r²SCAN+rVV10 gives CdZn3Te4 [P-43m] (at 300 K) a frequency below which heat is carried (50%) of 31 cm-1 and a frequency below which heat is carried (90%) of 76 cm-1.